Computed values

Mg2MnVO4 (I-4m2)
functional: r2SCAN+U
density: 4.56 g/cm³
energy above competing phases: 52 meV/atom